[PBEsol] TiTaSe (P4/nmm): magnetic moment = 0.00 μB per formula unit
[r2SCAN+rVV10] CsTa(PO4)2 (P-3): total magnetic moment = 0.00 μB/formula unit
[PBEsol] trigonal Ta₃Co₃Cu₄ (P3m1, #156) (remark: another spin order may be lower): magnetic moment = 4.55 μB/formula unit
[r2SCAN+rVV10] beta-Nb₂N (P3̄1m, #162): total spin moment = 0.00 μB per formula unit
[r²SCAN] PuPt5 (P6/mmm): magnetic moment = 0.00 μB/formula unit
[r²SCAN] rhombohedral Ba₂Mg(BO₃)₂ (R3̄m, #166): net magnetic moment = 0.00 μB per formula unit
[PBE+U] CaLaCoO4 (P212121) (remark: another spin order may be lower): total magnetic moment = 2.00 μB per formula unit
[r²SCAN] La3RuIn (Pnma): magnetic moment per formula unit = 0.00 μB
[r2SCAN+rVV10] monoclinic Hg₂TeF₅ (Cm, #8): magnetic moment = 0.00 μB/formula unit
[r²SCAN] tetragonal InO (I4/mmm, #139): total magnetization = 0.00 μB per formula unit
[r²SCAN] tetragonal Na₃Sn (I4/mmm, #139): net magnetic moment = 0.00 μB/formula unit
[r²SCAN] BaAg2TiSe4 (Cc): net moment per formula unit = 0.00 μB